Computed values

MgNi2O3(O2) (Cmcm) by HSE06 => calculated bandgap 0.00 eV
SnNbO3F (Pna21) by HSE06 => calculated bandgap 3.40 eV
ZnAlAsTe (Pmn21) by r2SCAN => calculated bandgap 1.74 eV
(010)-oriented ordered Hg0.5Zn0.5Se surface (Cm), slab thickness = 4.1 Å by HISS => calculated bandgap 2.77 eV
Ta2PdTe6 (C2/m) by HSE06 => calculated bandgap 0.00 eV
BaAu2Ge (P63/mmc), lattice parameters set to BaNi2Ge values by HSE06 => calculated bandgap 0.00 eV
CuPN2 (I-42d) by r2SCAN => calculated bandgap 2.13 eV
Sr6Rh2Pt (P-31m) by r2SCAN => calculated bandgap 0.00 eV
V5W(PO4)6 (P1) by HSE06 => calculated bandgap 1.62 eV
Rb2AgCdBr5 (Cmc21) by HSE06 => calculated bandgap 3.13 eV
SrCaSb (I4/mmm) by HSE06 => calculated bandgap 0.59 eV
Zn3STe2 (Imm2) by HISS+SOC => calculated bandgap 2.28 eV
Pd9AlIn2 (Immm), +2.4% biaxial strain in the (001) plane by HSE06 => calculated bandgap 0.00 eV
La10Al4Ge11 (C2/m) by r2SCAN => calculated bandgap 0.00 eV
Ag2GeO3 (Cmc21) by HSE06 => calculated bandgap 1.19 eV [observed: Ag2GeO3 (phase not stated): band gap 1.8 eV]
BeCd3S2Se2 (R3m) by HSE06 => calculated bandgap 1.88 eV